First-principles data

MoVS2Se2 (P-6m2) / PBE+D3(BJ) / volume of the unit cell (6 atoms): 109.1 Å³
trigonal Ga₄TeSeS₂ (P3m1) / optB86b-vdW / volume of the unit cell: 196.3 Å³ / number of formula units Z: 1 / volume per atom: 24.53 Å³
trigonal LiPtCrF₆ (P3̄1c) / PBE+U / volume of the unit cell (Z = 2): 221.4 Å³
orthorhombic ZrV₂C (Cmcm) / PBEsol / volume of the unit cell (Z = 4): 200.2 Å³
trigonal Cu₂InGaO₄ (P3̄m1) / HSE06 / volume of the unit cell: 98.80 Å³ / number of formula units Z: 1 / volume per atom: 12.35 Å³
C15 NbCr₂ / r2SCAN+D4 / volume of the unit cell (24 atoms): 328.6 Å³
monoclinic Ni₃Al₂Sb₂ (Cm) / PET-OMat-S (machine-learned potential) / volume of the unit cell: 225.7 Å³ / number of atoms in the cell: 14 / volume per atom: 16.12 Å³
monoclinic Rh₂Ga₉ (Pc) / r2SCAN / volume of the unit cell (Z = 2): 358.4 Å³ / volume per atom: 16.29 Å³
GaAs / r2SCAN / volume of the unit cell (Z = 4): 182.1 Å³
tetragonal perovskite BaPbO₃ / PBEsol / volume of the unit cell (Z = 4): 312.4 Å³
LaAl44Si15 (P4/m) / r2SCAN / volume of the unit cell (60 atoms): 949.2 Å³ / volume per atom: 15.82 Å³
In4HgSe3 (Pmn21) / r2SCAN / volume of the unit cell (Z = 2): 527.3 Å³ / volume per atom: 32.96 Å³
CrB-type NiB / SevenNet-0 (machine-learned potential) / volume of the unit cell (8 atoms): 64.38 Å³
monoclinic C₁₂H₁₀O₂ (P2₁/c) / r2SCAN+D4 / volume of the unit cell (48 atoms): 473.7 Å³ / volume per atom: 9.869 Å³
monoclinic KAl(SO₄)₂ (C2/m) / r2SCAN / volume of the unit cell (24 atoms): 313.0 Å³
Ni3Fe (I4/mmm) / EAM (force field) / volume of the unit cell: 83.97 Å³ / number of formula units Z: 2 / volume per atom: 10.50 Å³
trigonal CaPbMnBr₆ (P3̄1c) / r2SCAN+U+rVV10 / volume of the unit cell (Z = 2): 566.5 Å³
PtS2 (Pa-3) / r2SCAN+D3(BJ) / volume of the unit cell (12 atoms): 199.0 Å³
cubic MgNi₂Ga (Pm3̄m) / r2SCAN+rVV10 / volume of the unit cell (Z = 4): 202.1 Å³
GaB4NP4 (R3m) / MACE-MPA-0 (machine-learned potential) / volume of the unit cell (hexagonal axes): 349.0 Å³ / number of atoms in the cell: 30
orthorhombic BaS₂ (Immm) / PBEsol / volume of the unit cell (Z = 2): 175.2 Å³
monoclinic Pd₁₂O₆BrCl₁₁ (P2₁) / r2SCAN / volume of the unit cell: 1204 Å³ / number of formula units Z: 2
orthorhombic Ge₂SeTe (Pmm2) / SCAN / volume of the unit cell: 99.71 Å³ / number of formula units Z: 1 / volume per atom: 24.93 Å³
orthorhombic Sc₆Ru₅Rh (Immm) / r2SCAN / volume of the unit cell (24 atoms): 391.2 Å³
monoclinic InGaAlP₃ (Cm) / GFN1-xTB (tight binding) / volume of the unit cell (Z = 2): 276.9 Å³
monoclinic TaTi₃Mo₅ (Cm) / r2SCAN / volume of the unit cell (18 atoms): 289.7 Å³ / volume per atom: 16.10 Å³
monoclinic Sn₈S₅SeTe₂ (P2/m) / PBEsol / volume of the unit cell: 412.5 Å³ / number of atoms in the cell: 16
cubic Pd₃Rh (Pm3̄m) / PET-OMAD-S (machine-learned potential) / volume of the unit cell (Z = 1): 57.08 Å³
CdCuW2O8 (P2) / SevenNet-0 (machine-learned potential) / volume of the unit cell (12 atoms): 151.0 Å³
HgZn3S2Te2 (P3m1) / PBEsol / volume of the unit cell: 198.8 Å³ / number of formula units Z: 1 / volume per atom: 24.86 Å³
hexagonal Pa₂SbTe (P6₃/mmc) / r2SCAN+rVV10 / volume of the unit cell: 233.3 Å³ / number of formula units Z: 2
Sr2AlO3F (P4/nmm) / r2SCAN+rVV10 / volume of the unit cell: 181.3 Å³ / number of atoms in the cell: 14